Calculated properties

Compound	Space group	System	Functional	Electronic heat capacity coefficient γ [mJ/(mol K²)]	experimental value
Nb2C	P-3m1, no. 164	-	PBEsol+DMFT	2.904	NbC0.5 (alloy, orthorhombic): Sommerfeld coefficient = 0.839 mJ/(mol K²)
Ni3Au	I4/mmm	-	PBEsol+DMFT	70.40	-
MoW2Al6	C222, no. 21	-	PBEsol+DMFT	14.976	-
Ta2WVTe8	P3m1, no. 156	-	PBEsol+DMFT	37.76	-
TiFeCoSn	F-43m	(110) surface, 4.2 Å film	PBEsol+DMFT	22.520	-
RhCo3Ag2	Amm2, no. 38	-	PBEsol+DMFT	239.52	-
VPdGeSi	Pmn21, no. 31	-	PBEsol+DMFT	12.840	-
Sc3CoCu2	Cmmm, no. 65	(010) surface plane, film 13.4 angstroms in thickness	PBEsol+DMFT	11.970	-
NbSn2Te3SSe2	Cm	-	PBEsol+DMFT	6.606	-
Sr2Cu3O5	Cmmm	-	PBEsol+DMFT	10.65	-
NiInSn	F-43m, no. 216	-	PBEsol+DMFT	2.790	-
CaCo2Si2	I4/mmm	(100) surface, 11.5 Å film	PBEsol+DMFT	8.000	-
Co3PtNi2	P3m1, no. 156	-	PBEsol+DMFT	97.20	-
Pt3Pd7	Amm2	-	PBEsol+DMFT	46.21	-
TiSi	C2/c, no. 15	-	PBEsol+DMFT	1.896	-
Mn3FeC4	Pmm2	-	PBEsol+DMFT	89.44	-